Formula & Symmetry & System & Functional & Remark & Result \\
\hline
ScGaAl2O6 & C2/c & - & r2SCAN shifted to the HSE06 gap & - & direct optical absorption onset E_onset at 1 μm⁻¹ 5.93 eV; calculated absorption onset energy minus bandgap 0.29 eV; direct optical absorption onset E_onset at 10 μm⁻¹ 6.66 eV; α_direct at λ = 589 nm 0.00 per μm; η_max of an ideal 0.5 μm thick solar cell (direct transitions only) 0.0 % \\
2H delafossite CuInO2 & - & - & r2SCAN meta-GGA & - & K/G 3.53; vl 5.50 km/s; sound velocity vT (shear mode) 2.50 km/s; average acoustic velocity 2.81 km/s; θ_Debye 350 K; minimum phonon thermal conductivity 1.0 W/m·K \\
CdSe(110) (F-43m)/ZnCr2O4(110) (Fd-3m) & - & - & r2SCAN+rVV10 with HSE06 band edges & - & valence-band offset (film minus the substrate) 0.916 eV; conduction-band offset (film minus the substrate) -1.95 eV \\
CsTlNi2Cr3O12 & P213, No. 198 & - & r2SCAN+U & the magnetic order is undecided & magnetization M 0.00 μB/atom \\
AgBiCr4O14 & I4, No. 79 & - & r2SCAN meta-GGA & has imaginary modes & frequency of the most unstable phonon mode -22 cm-1; max. phonon frequency 1053 cm-1; ωLO,max at Γ 1053 cm-1 \\
Lu3GeS2 & C2/c, No. 15 & - & DFT (PBEsol) & - & formation energy -1.65 eV per atom \\
NiIr3 & Imm2, No. 44 & - & r2SCAN meta-GGA & - & calculated SOC-corrected band gap 0.00 eV \\
Mn2TiO5 & Cmcm, No. 63 & element: Mn & PBEsol+U+V (U and V by linear response) & - & PBEsol+U+V max. site moment 3.30 μB \\
GaC5NH5I3 & P-1, No. 2 & - & r2SCAN+rVV10 & - & modulus of the gallium nuclear quadrupole coupling e²Qq/h 4.74 MHz; highest ν_NQR(Ga) 2.40 MHz \\
InMo3Te3 & P63/m & - & r2SCAN+rVV10 & - & CIELAB lightness L* 76; CIELAB a* 0.00; CIE b* -1; CIELAB chroma C* 1 \\
monoclinic Ga2O3 & - & F–Hf complex (FO–HfGa) & PBE0 & F_O–Hf_Ga(0) has rearranged away from the named sites; at or just beyond a band edge in HSE06 & (2+/0) transition level above the valence band 4.61 eV; (2+/0) transition level below the conduction band 0.29 eV \\
Cs2Li2SiTe4 & P-1 & - & r2SCAN+rVV10 & - & average QTAIM charge of Cs 0.78 e; average QTAIM charge of Li 0.87 e; average QTAIM charge of Si 0.93 e; average QTAIM charge of Te -1.06 e \\
Ba5Bi3O & I4/mcm, No. 140 & - & r2SCAN+rVV10 & - & r.m.s. amplitude of thermal vibration of Ba along the c-axis at T = 298 K 0.138 Å; root-mean-square displacement of barium perpendicular to the c axis at 298 K 0.122 Å; r.m.s. amplitude of thermal vibration of Bi along the c-axis at T = 298 K 0.122 Å; root-mean-square displacement of bismuth perpendicular to the c axis at 298 K 0.113 Å; r.m.s. amplitude of thermal vibration of O along the c-axis at T = 298 K 0.106 Å; root-mean-square displacement of oxygen perpendicular to the c axis at 298 K 0.123 Å \\
ZnGeO3 & R32, No. 155 & - & PET-OMAD-S (machine-learned potential) & - & average lattice thermal conductivity at 300 K 6.133 W/m·K; in-plane (⊥ c) lattice thermal conductivity at 300 K 5.388 W/m·K; κph ∥ c at 300 K 7.622 W/m·K; mean phonon thermal conductivity κph at 300 K, excluding phonon-isotope scattering 6.226 W/m·K \\
Cm2MoN4 & Fddd, No. 70 & - & r2SCAN meta-GGA & - & me*[100] 0.28 m0; electron effective mass along [010] 0.50 m0; me* along c 0.61 m0 \\
ordered Bi2Se1.5S1.5 & Pmc21, No. 26 & - & HSE06 hybrid DFT & - & calculated VBM–CBM gap 1.70 eV \\
SnZrCl6 & R-3, No. 148 & neutral Sn-site vacancy (VSn), 32-atom cell & GW (G0W0 from PBEsol) & doubtful & calculated largest energy gap near the Fermi level 2.120 eV \\
Heusler MgNi2Sb & - & - & r2SCAN meta-GGA & - & optical reflectivity R at 450 nm 45 %; optical reflectivity R at 550 nm 62 %; optical reflectivity R at 633 nm 55 %; optical reflectivity R at 650 nm 53 % \\
In3BN4 & R-3m, No. 166 & at 6 GPa & r2SCAN meta-GGA & - & calculated VBM–CBM gap 0.75 eV \\
LaYAs2 & R-3m, No. 166 & - & r2SCAN+rVV10 & - & average QTAIM charge of La 1.66 e; average QTAIM charge of Y 1.83 e; average QTAIM charge of As -1.75 e \\
ZnMnSn2O6 & R3, No. 146 & - & r2SCAN+U & - & formation energy -1.89 eV per atom \\
NbSn & Cmcm, No. 63 & - & r2SCAN meta-GGA & - & density of states at the Fermi level 0.47 per eV per atom \\
Cs2PbPuSe4 & P2/m, No. 10 & - & HSE06 hybrid DFT & - & calculated minimum direct band gap 0.81 eV \\
Ti6C4Sb & Cmcm, No. 63 & - & r2SCAN meta-GGA & - & absorptive part of the interband relative permittivity at 0.5 eV 60; absorptive part of the interband relative permittivity at 0.75 eV 38; absorptive part of the interband relative permittivity at 1 eV 26; absorptive part of the interband relative permittivity at 1.25 eV 21; absorptive part of the interband relative permittivity at 1.5 eV 19; absorptive part of the interband relative permittivity at 2 eV 17 \\
K5Te3 & I4/m & - & r2SCAN+rVV10 & - & energy above the convex hull 0.0 meV atom⁻¹; cohesive energy (E_coh) 2.69 eV per atom; volumetric mass density 3.24 g/cc; DFT+SOC formation energy -1.172 eV per atom \\
KUO2(CO3) & P63/mmc & - & r2SCAN+U shifted to the HSE06 gap & - & ordinary refractive index at 589 nm 1.69; refractive index at 589 nm for light polarized along c 1.81 \\
Li2BeSnSe4 & I-4, No. 82 & at 1.5 GPa & HSE06 hybrid DFT & - & a 5.765 Å; cell parameter along the c axis 10.65 Å; volumetric mass density 4.293 g/cc; mean NN distance 2.332 Å; shortest Sn–neighbor distance in the first coordination shell 2.527 Å; maximum first-shell Sn–neighbour separation r_max 2.527 Å \\
FeCmO3 & Pnma, No. 62 & - & r2SCAN+U & - & energy above the convex hull 0.0 meV atom⁻¹; volumetric mass density 9.84 g/cc; total magnetization 0.00 μB per formula unit; DFT+SOC formation energy -2.703 eV per atom \\
RhBi4Te & C2/c, No. 15 & - & r2SCAN+rVV10 & - & Te 5s orbital occupancy per atom 1.9; EF-referenced center of mass of the occupied Te 5s partial DOS -11.11 eV; Te 5p orbital occupancy per atom 4.3; EF-referenced center of mass of the occupied Te 5p partial DOS -2.70 eV \\
Ca3HfZr2N6 & C2/m, No. 12 & N-site vacancy (VN), site 4i at 0.17 0 0.06 & r2SCAN with HSE06 band edges & further charges may be stable & free-to-bound emission linewidth at 300 K (electron capture in charge state +3) 0.43 eV \\
AcZnAsO & P4/nmm, No. 129 & - & HSE06 hybrid DFT & - & calculated VBM–CBM gap 1.15 eV \\
Sc5AsTe5 & C2/m & - & r2SCAN+rVV10 & - & CIELAB lightness L* 65; CIELAB a* -3; CIE b* -3; CIELAB chroma C* 4 \\